compound; symmetry; method; result
Hf-Fe-Co compound Hf6Fe5Co; Immm; DFT-r2SCAN; "principal component of the electric field gradient at the cobalt site -0.71 ×10²¹ V/m²; EFG asymmetry parameter η at the Co site 0.26; abs(CQ) for Co 7.24 MHz; highest-frequency Co NQR line 1.54 MHz"
RbTiPo2; C2/c; r2SCAN+rVV10; "principal component of the electric field gradient at the rubidium site 0.59 ×10²¹ V/m²; EFG asymmetry parameter η at the Rb site 0.58; abs(CQ) for Rb 1.89 MHz; highest-frequency Rb NQR line 0.997 MHz; principal component of the electric field gradient at the titanium site -3.19 ×10²¹ V/m²; EFG asymmetry parameter η at the Ti site 0.12"
sodium silver zinc chloride (NaAgZnCl4); Imma; DFT-r2SCAN; "principal component of the electric field gradient at the sodium site 0.45 ×10²¹ V/m²; EFG asymmetry parameter η at the Na site 0.09; abs(CQ) for Na 1.13 MHz; highest-frequency Na NQR line 0.564 MHz; principal component of the electric field gradient at the silver site 4.01 ×10²¹ V/m²; EFG asymmetry parameter η at the Ag site 0.22"
Ti6ZnC4; Cmcm; DFT-r2SCAN; "principal component of the electric field gradient at the zinc site 1.74 ×10²¹ V/m²; EFG asymmetry parameter η at the Zn site 0.98; abs(CQ) for Zn 5.14 MHz; highest-frequency Zn NQR line 1.37 MHz"
potassium vanadium bromide (K4VBr6); R-3c; r2SCAN+U+rVV10; "principal component of the electric field gradient at the vanadium site 0.016 ×10²¹ V/m²; EFG asymmetry parameter η at the V site 0.00; abs(CQ) for V 0.020 MHz; highest-frequency V NQR line 0.004 MHz; principal component of the electric field gradient at the bromine site 11.4 ×10²¹ V/m²; EFG asymmetry parameter η at the Br site 0.24"
C18H30N8NiO10; P-1; r2SCAN+rVV10; "principal component of the electric field gradient at the nickel site -4.18 ×10²¹ V/m²; EFG asymmetry parameter η at the Ni site 0.10; abs(CQ) for Ni 16.4 MHz; highest-frequency Ni NQR line 8.20 MHz"
Sr-Rh-Zn-In compound SrRhZnIn; R3m; DFT-r2SCAN; "principal component of the electric field gradient at the zinc site 8.09 ×10²¹ V/m²; EFG asymmetry parameter η at the Zn site 0.00; abs(CQ) for Zn 23.9 MHz; highest-frequency Zn NQR line 7.16 MHz; principal component of the electric field gradient at the indium site 0.21 ×10²¹ V/m²; EFG asymmetry parameter η at the In site 0.00"
CaYCuSe2S; Cmcm; DFT-r2SCAN; "principal component of the electric field gradient at the copper site 0.24 ×10²¹ V/m²; EFG asymmetry parameter η at the Cu site 0.20; abs(CQ) for Cu 1.27 MHz; highest-frequency Cu NQR line 0.639 MHz; principal component of the electric field gradient at the selenium site 8.90 ×10²¹ V/m²; EFG asymmetry parameter η at the Se site 0.24"
CuGe2Se4; P-42m; r2SCAN+rVV10; "principal component of the electric field gradient at the copper site -1.91 ×10²¹ V/m²; EFG asymmetry parameter η at the Cu site 0.00; abs(CQ) for Cu 10.1 MHz; highest-frequency Cu NQR line 5.07 MHz; principal component of the electric field gradient at the germanium site -0.83 ×10²¹ V/m²; EFG asymmetry parameter η at the Ge site 0.09"
Zr3CP; Cmcm; DFT-r2SCAN; "principal component of the electric field gradient at the carbon site -0.45 ×10²¹ V/m²; EFG asymmetry parameter η at the C site 0.35; principal component of the electric field gradient at the phosphorus site -2.66 ×10²¹ V/m²; EFG asymmetry parameter η at the P site 0.23"
C8H16N4S2; C2/c; r2SCAN+rVV10; "principal component of the electric field gradient at the sulfur site -19.1 ×10²¹ V/m²; EFG asymmetry parameter η at the S site 0.87; abs(CQ) for S 32.0 MHz; highest-frequency S NQR line 17.9 MHz"
Ho-Cu-Au compound HoCu4Au; F-43m; DFT-r2SCAN; "principal component of the electric field gradient at the holmium site 0.00 ×10²¹ V/m²; principal component of the electric field gradient at the copper site -3.78 ×10²¹ V/m²; EFG asymmetry parameter η at the Cu site 0.00; abs(CQ) for Cu 20.1 MHz; highest-frequency Cu NQR line 10.1 MHz; principal component of the electric field gradient at the gold site 0.00 ×10²¹ V/m²"
Y4RhPd2; R-3m; DFT-r2SCAN; "principal component of the electric field gradient at the rhodium site 0.79 ×10²¹ V/m²; EFG asymmetry parameter η at the Rh site 0.00; principal component of the electric field gradient at the palladium site -3.14 ×10²¹ V/m²; EFG asymmetry parameter η at the Pd site 0.00; abs(CQ) for Pd 50.1 MHz; highest-frequency Pd NQR line 15.0 MHz"
NdV2O6(IO3); Pbcm; DFT-r2SCAN; "principal component of the electric field gradient at the iodine site -53.1 ×10²¹ V/m²; EFG asymmetry parameter η at the I site 0.08; abs(CQ) for I 884 MHz; highest-frequency I NQR line 265 MHz"
Ba3ScB9O18; P6_3/m; DFT-r2SCAN; "principal component of the electric field gradient at the scandium site -1.77 ×10²¹ V/m²; EFG asymmetry parameter η at the Sc site 0.00; abs(CQ) for Sc 9.39 MHz; highest-frequency Sc NQR line 2.01 MHz"
magnesium platinum antimonide (Mg2Pt8Sb); P4/mmm; DFT-r2SCAN; "principal component of the electric field gradient at the magnesium site -0.06 ×10²¹ V/m²; EFG asymmetry parameter η at the Mg site 0.00; abs(CQ) for Mg 0.292 MHz; highest-frequency Mg NQR line 0.088 MHz; principal component of the electric field gradient at the antimony site -1.88 ×10²¹ V/m²; EFG asymmetry parameter η at the Sb site 0.00"
NaSc(BH4)4; Cmcm; DFT-r2SCAN; "principal component of the electric field gradient at the sodium site -0.82 ×10²¹ V/m²; EFG asymmetry parameter η at the Na site 0.50; abs(CQ) for Na 2.07 MHz; highest-frequency Na NQR line 1.08 MHz; principal component of the electric field gradient at the scandium site 0.43 ×10²¹ V/m²; EFG asymmetry parameter η at the Sc site 0.03"
FrPdIO6; P312; DFT-r2SCAN; "principal component of the electric field gradient at the francium site -41.8 ×10²¹ V/m²; EFG asymmetry parameter η at the Fr site 0.00; principal component of the electric field gradient at the iodine site 5.61 ×10²¹ V/m²; EFG asymmetry parameter η at the I site 0.00; abs(CQ) for I 93.3 MHz; highest-frequency I NQR line 28.0 MHz"
Mg-Cu-Zn compound Mg3CuZn8; R3m; DFT-r2SCAN; "principal component of the electric field gradient at the copper site -0.21 ×10²¹ V/m²; EFG asymmetry parameter η at the Cu site 0.00; abs(CQ) for Cu 1.13 MHz; highest-frequency Cu NQR line 0.563 MHz"
rubidium silver gold sulfide (RbAgAu2S2); C2/m; r2SCAN+rVV10; "principal component of the electric field gradient at the sulfur site -5.17 ×10²¹ V/m²; EFG asymmetry parameter η at the S site 0.08; abs(CQ) for S 8.68 MHz; highest-frequency S NQR line 4.35 MHz"
Mn3Ga; P4mm; DFT-r2SCAN; "principal component of the electric field gradient at the gallium site 0.90 ×10²¹ V/m²; EFG asymmetry parameter η at the Ga site 0.00; abs(CQ) for Ga 3.73 MHz; highest-frequency Ga NQR line 1.87 MHz"
Ba(N3)Br; P21/m; DFT-r2SCAN; "principal component of the electric field gradient at the barium site 0.69 ×10²¹ V/m²; EFG asymmetry parameter η at the Ba site 0.03; abs(CQ) for Ba 3.94 MHz; highest-frequency Ba NQR line 1.97 MHz; principal component of the electric field gradient at the bromine site 4.30 ×10²¹ V/m²; EFG asymmetry parameter η at the Br site 0.48"
CuSn(BO3)2; P-1; r2SCAN+U; "principal component of the electric field gradient at the copper site -22.2 ×10²¹ V/m²; EFG asymmetry parameter η at the Cu site 0.02; abs(CQ) for Cu 118 MHz; highest-frequency Cu NQR line 59.1 MHz; principal component of the electric field gradient at the tin site -9.52 ×10²¹ V/m²; EFG asymmetry parameter η at the Sn site 0.15"
Rb3KAg2H6; P-3m1; DFT-r2SCAN; "principal component of the electric field gradient at the potassium site -0.62 ×10²¹ V/m²; EFG asymmetry parameter η at the K site 0.00; abs(CQ) for K 0.897 MHz; highest-frequency K NQR line 0.449 MHz; principal component of the electric field gradient at the silver site 36.4 ×10²¹ V/m²; EFG asymmetry parameter η at the Ag site 0.00"
Rh-Hf-Ga compound Rh2HfGa; P4/mmm; DFT-r2SCAN; "principal component of the electric field gradient at the rhodium site -3.24 ×10²¹ V/m²; EFG asymmetry parameter η at the Rh site 0.43; principal component of the electric field gradient at the hafnium site -4.75 ×10²¹ V/m²; EFG asymmetry parameter η at the Hf site 0.00; abs(CQ) for Hf 387 MHz; highest-frequency Hf NQR line 82.9 MHz"
BaAg2SnSe2S2; C2; r2SCAN+rVV10; "principal component of the electric field gradient at the tin site -1.35 ×10²¹ V/m²; EFG asymmetry parameter η at the Sn site 0.89; principal component of the electric field gradient at the selenium site 26.2 ×10²¹ V/m²; EFG asymmetry parameter η at the Se site 0.74; principal component of the electric field gradient at the sulfur site 11.3 ×10²¹ V/m²; EFG asymmetry parameter η at the S site 0.79"
WOBr4; I4; r2SCAN+rVV10; "principal component of the electric field gradient at the bromine site 25.6 ×10²¹ V/m²; EFG asymmetry parameter η at the Br site 0.10; abs(CQ) for Br 191 MHz; highest-frequency Br NQR line 95.8 MHz"
barium iron nitride (BaFeN2); Cmce; DFT-r2SCAN; "principal component of the electric field gradient at the barium site -13.7 ×10²¹ V/m²; EFG asymmetry parameter η at the Ba site 0.90; abs(CQ) for Ba 78.2 MHz; highest-frequency Ba NQR line 44.1 MHz; principal component of the electric field gradient at the iron site 3.10 ×10²¹ V/m²; EFG asymmetry parameter η at the Fe site 0.53"
C8H12BGaIN4S2; C2/m; r2SCAN+rVV10; "principal component of the electric field gradient at the gallium site -8.76 ×10²¹ V/m²; EFG asymmetry parameter η at the Ga site 0.72; abs(CQ) for Ga 36.2 MHz; highest-frequency Ga NQR line 19.6 MHz; principal component of the electric field gradient at the boron site -1.91 ×10²¹ V/m²; EFG asymmetry parameter η at the B site 0.69"
ytterbium ruthenium antimonide (Yb4Ru7Sb6); Im-3m; DFT-r2SCAN; "principal component of the electric field gradient at the antimony site 1.26 ×10²¹ V/m²; EFG asymmetry parameter η at the Sb site 0.00; abs(CQ) for Sb 16.5 MHz; highest-frequency Sb NQR line 4.96 MHz"
ordered Ba0.75Ca0.25; Immm; DFT-r2SCAN; "principal component of the electric field gradient at the calcium site 0.46 ×10²¹ V/m²; EFG asymmetry parameter η at the Ca site 0.90; abs(CQ) for Ca 0.452 MHz; highest-frequency Ca NQR line 0.088 MHz"
YbCu4In; F-43m; DFT-r2SCAN; "principal component of the electric field gradient at the ytterbium site 0.00 ×10²¹ V/m²; principal component of the electric field gradient at the copper site -4.84 ×10²¹ V/m²; EFG asymmetry parameter η at the Cu site 0.00; abs(CQ) for Cu 25.7 MHz; highest-frequency Cu NQR line 12.9 MHz; principal component of the electric field gradient at the indium site 0.00 ×10²¹ V/m²"